DFT results

r2SCAN with HSE06 band edges predicts that the Ni_{Zn} defect in CaZn3O4 in Cm (position 2a, x/a = 0.24, y/b = 0, z/c = 0.89) (remark: further charges may be stable) has a unpaired electrons (charge +1) of 3 and a unpaired electrons (charge 0) of 2.